We ran DFT-PBEsol on BaCrPO6 [P312] and found that its cell volume (Z = 1) is 113.4 Å³. When Hf3Rh4Zn [R-3m] is calculated with DFT-r2SCAN, the unit-cell volume (hexagonal axes, 24 atoms) is 391.4 Å³. We ran DFT-PBEsol on In4PSb3 [P-4m2] and found that its volume of the conventional unit cell is 257.2 Å³, its number of atoms in the cell is 8 and its volume per atom is 32.15 Å³. We ran DFT-r2SCAN on Ga5NAs4 [R3m] and found that its unit cell volume (hexagonal axes) is 612.5 Å³ and its number of formula units Z is 3. When TlRbLa2O4 [P-6m2] is calculated with DFT-PBEsol, the unit-cell volume is 151.7 Å³ and the number of formula units Z is 1. We ran r²SCAN0 on Ca3AgHf3F20 [P6_3/m] and found that its cell volume V (54 atoms) is 810.0 Å³ and its volume per atom is 15.00 Å³. When TiZn3Ga3 [R-3m] is calculated with DFT-r2SCAN, the cell volume V (hexagonal axes, 21 atoms) is 345.7 Å³ and the volume per atom is 16.46 Å³. We ran DFT-r2SCAN on Ca3MnFe2O8 [Pmn2_1] and found that its cell volume (Z = 4) is 648.5 Å³ and its volume per atom is 11.58 Å³. When SrBi2O6 [P-31m] is calculated with r²SCAN+rVV10, the cell volume (Z = 1) is 142.0 Å³ and the volume per atom is 15.78 Å³. We ran DFT-HSE06 on Gd2AsO2 [I4/mmm] and found that its unit cell volume (Z = 2) is 189.2 Å³. We ran r²SCAN+rVV10 on CsCdInTe3 [C2/c] and found that its volume of the conventional unit cell (Z = 16) is 3853 Å³. We ran PET-OMat-S (machine-learned potential) on PdPt3 [Pm-3m] and found that its cell volume (4 atoms) is 61.96 Å³ and its volume per atom is 15.49 Å³. We ran HSE03 on Sc2In3YN6 [P3m1] and found that its volume of the conventional unit cell (Z = 1) is 149.6 Å³. When RhB12S11O54 [P1] is calculated with r²SCAN+rVV10, the conventional cell volume is 828.4 Å³ and the number of atoms in the cell is 78. When Al3InN4 [P-43m] is calculated with DFT-PBEsol, the unit cell volume is 92.67 Å³, the number of formula units Z is 1 and the volume per atom is 11.58 Å³. We ran DFT-r2SCAN on InTaO4 [C2/m] and found that its unit cell volume is 682.1 Å³ and its number of atoms in the cell is 48. When U4SbPN4 [Cmmm] is calculated with SevenNet-l3i5 (machine-learned potential), the unit cell volume (Z = 2) is 349.4 Å³. When LiAgPb2S3 [Cm] is calculated with PET-MAD-S 1.6 (machine-learned potential), the unit-cell volume is 340.8 Å³, the number of atoms in the cell is 14 and the volume per atom is 24.34 Å³. When Cu2S3 [R-3m] is calculated with rVV10, the volume of the conventional unit cell (hexagonal axes) is 239.3 Å³, the number of atoms in the cell is 15 and the volume per atom is 15.95 Å³. When Y4Ge [Pbcm] is calculated with DFT-r2SCAN, the unit cell volume (Z = 4) is 600.2 Å³ and the volume per atom is 30.01 Å³. We ran vdW-DF3-opt2 on Li2Sr2N [R-3m] and found that its unit cell volume (hexagonal axes, 15 atoms) is 402.3 Å³. When ZrHfO4 [P-4m2] is calculated with DFT-r2SCAN, the unit cell volume is 66.65 Å³ and the number of formula units Z is 1. When Sc3InGa2N6 [C2] is calculated with PET-OMat-S+D3(BJ) (machine-learned potential), the unit cell volume (Z = 2) is 263.8 Å³. When KLiO [Cmce] is calculated with DFT-PBEsol, the volume of the unit cell (Z = 8) is 348.9 Å³.